{"compound": "C2H18MgN2O12S2", "space_group": "P-1", "method": "r2SCAN+rVV10", "effective mass of electrons [m₀]": 0.87}
{"compound": "MgPtAu", "space_group": "Cmcm, orthorhombic", "method": "r2SCAN", "first-neighbor distance r(Mg–Pt) [angstrom]": 2.69, "nearest-neighbour Au–Au distance [angstrom]": 2.84}
{"compound": "KLaO2 (0001) (R-3m) covered by Co (0001) (P63/mmc)", "method": "r2SCAN+rVV10", "remark": "this method failed a lab check: work of separation", "work of separation [J m-2]": 0.431}
{"compound": "Ba3Nb2O7", "space_group": "Cmmm, orthorhombic", "method": "r2SCAN+rVV10", "volume [Å^3/atom]": 15.1}
{"compound": "Zr6Ru5Pd", "space_group": "Immm, orthorhombic", "method": "r2SCAN", "intraband plasma frequency [eV]": 3.35, "vF,rms [×10⁵ m/s]": 3.33, "λ × ρ0 [×10⁻¹⁶ Ω m²]": 16.5, "ωp,min [eV]": 3.23, "plasma frequency along the direction where it is highest [eV]": 3.43, "ρλ product along the best axis [×10⁻¹⁶ Ω m²]": 14.9}
{"compound": "Sc5Te", "space_group": "Cm, monoclinic", "method": "r2SCAN", "occupation n_3d per Sc atom": 1.9, "occupied Sc 3d band centre relative to EF [eV]": -0.91, "occupation n_5s per Te atom": 1.7, "occupied Te 5s band centre relative to EF [eV]": -12.52, "occupation n_5p per Te atom": 4.6, "occupied Te 5p band centre relative to EF [eV]": -4.35}
{"compound": "NbAsO4", "space_group": "Pna21", "method": "r2SCAN", "average Bader charge of Nb [e]": 2.88, "average Bader charge of As [e]": 1.88, "average Bader charge of O [e]": -1.19}
{"compound": "BaSrMgSb2", "space_group": "Cmc21, orthorhombic", "method": "r2SCAN + spin-orbit coupling", "valence-band spin-orbit splitting ΔSO [eV]": 0.54, "valence-band spin splitting [meV]": 30, "linear-in-k valence-band spin-splitting parameter [eV Å]": 0.47, "conduction-band spin splitting [meV]": 0.00, "spin-splitting parameter α of the conduction band [eV Å]": 0.11}
{"compound": "Ti3Rh2Au3", "space_group": "P-62m, hexagonal", "method": "r2SCAN", "first-neighbor distance r(Ti–Rh) [angstrom]": 2.60, "first-neighbor distance r(Rh–Au) [angstrom]": 2.79}
{"compound": "TmAgSe2", "space_group": "P212121, orthorhombic", "method": "r2SCAN", "remark": "4f levels left out", "energy above the ground-state hull [meV per atom]": 5, "ρ_calc [g/cc]": 7.48, "experimental value": "density = 7.35 g/cm³ (orthorhombic, AgErSe2 type, X-ray density)"}
{"compound": "Rb2H(BH4)", "space_group": "Imm2, orthorhombic", "method": "r2SCAN", "calculated lowest direct bandgap [eV]": 4.25}
{"compound": "Zr2GaC", "space_group": "R-3m, rhombohedral", "method": "r2SCAN", "shear modulus [GPa]": 85.7, "Young's modulus of elasticity [GPa]": 212, "ν": 0.24, "ρ_calc [g/cc]": 6.51, "bulk modulus B [GPa]": 133, "AU": 0.87}
{"compound": "MgB4 (101) (Pnma) covered by Nb2B3 (010) (Cmcm)", "method": "r2SCAN+rVV10", "minimum distance across the interface d_min [angstrom]": 1.83, "interface dipole barrier [eV]": 1.54}
{"compound": "ScRhIr2B2", "space_group": "Cmmm, orthorhombic", "method": "r2SCAN", "bulk modulus [GPa]": 260}
{"compound": "Rb5Li6B11O22", "space_group": "C2", "method": "r2SCAN", "average Bader charge of Rb [e]": 0.88, "average Bader charge of Li [e]": 0.90, "average Bader charge of B [e]": 2.41, "average Bader charge of O [e]": -1.65}
{"compound": "Cu2Sn2Te3", "space_group": "P21/c, monoclinic", "system": "under 4 GPa pressure", "method": "r2SCAN", "density of states within about 0.4 eV of the Fermi energy [states/eV per atom]": 0.242}
{"compound": "InBi5", "space_group": "Cmmm, orthorhombic", "method": "r2SCAN+rVV10", "unscreened free-carrier plasma energy ħω_p [eV]": 6.40, "lowest unscreened intraband plasma energy over electric-field directions [eV]": 5.68, "lowest plasmon energy [eV]": 13.04, "−ε1/ε2 at 633 nm": 1.1, "solar absorptance αs (opaque) [%]": 20, "visible light transmittance of a 10 nm film [%]": 15}
{"compound": "Li2FeW2O8", "space_group": "P-1, triclinic", "method": "HSE06", "calculated Eg [eV]": 2.67}
{"compound": "Rh4Sn3Pb5", "space_group": "P-43m, cubic", "method": "SevenNet-l3i5 (machine-learned potential)", "volume [Å^3/atom]": 24.1}
{"compound": "pyrochlore Mn2In2O7", "method": "r2SCAN+U", "shear modulus [GPa]": 110, "Young's modulus of elasticity [GPa]": 282}
{"compound": "Pd2InTe", "space_group": "P-6m2, hexagonal", "system": "(10-11) surface plane", "method": "r2SCAN", "surface energy per unit area [J m-2]": 0.70}
{"compound": "MgZrN2", "space_group": "I41/amd, tetragonal", "method": "HSE06 + spin-orbit coupling", "undoped Seebeck coefficient at 900 K [uV/K]": -380}
{"compound": "InTa3O9", "space_group": "P21/m, monoclinic", "method": "r2SCAN", "first-neighbor distance r(Ta–O) [angstrom]": 1.83, "first-neighbor distance r(In–O) [angstrom]": 2.18}
{"compound": "LaTi2PdRh", "space_group": "Fmm2, orthorhombic", "method": "TPSS", "density of states within about 0.4 eV of the Fermi energy [states/eV per atom]": 0.911}
{"compound": "Sr4NbVO8", "space_group": "Cmmm", "method": "r2SCAN+U", "magnetic moment per atom [Bohr magnetons per atom]": 0.00}
{"compound": "MnPd8", "space_group": "I4/mmm", "system": "spins alternating (110) planes", "method": "r2SCAN", "magnetic moment per atom [Bohr magnetons per atom]": 0.00}
{"compound": "CrP4O12", "space_group": "C2/c, monoclinic", "method": "r2SCAN+U", "principal EFG component Vzz at the Cr site [×10²¹ V/m²]": 4.76, "asymmetry parameter of the electric field gradient at Cr": 0.74, "abs(CQ) for Cr [MHz]": 17.3, "highest-frequency Cr NQR line [MHz]": 9.40}
{"compound": "amorphous Ta67Ge24Ba9 oxide", "method": "r2SCAN+rVV10", "remark": "a learned potential made the glass; this method failed its lab check; its conductivities tend to be low", "Allen-Feldman thermal conductivity at 600 K [W/mK]": 0.719}
{"compound": "MnFe3PtNi3", "space_group": "Cm, monoclinic", "method": "r2SCAN", "remark": "not the ground state; doubtful", "E_form [eV per atom]": -0.08}
{"compound": "HfGeSe4", "space_group": "I41/a, tetragonal", "system": "-1.2% axial strain in the [100] direction", "method": "SevenNet-0 (machine-learned potential)", "min. optical phonon freq. at Γ (imag. as negative) [cm⁻¹]": 56.33}
{"compound": "TiNiRhPd", "space_group": "Pmmm, orthorhombic", "method": "r2SCAN", "interband imaginary permittivity ε″ at 0.5 eV": 20, "interband imaginary permittivity ε″ at 0.75 eV": 23, "interband imaginary permittivity ε″ at 1 eV": 27, "interband imaginary permittivity ε″ at 1.25 eV": 31, "interband imaginary permittivity ε″ at 1.5 eV": 40, "interband imaginary permittivity ε″ at 2 eV": 54}
{"compound": "CeTa3O9", "space_group": "C2/m", "method": "r2SCAN+U", "energy above the ground-state hull [meV per atom]": 7, "ρ_calc [g/cc]": 8.77}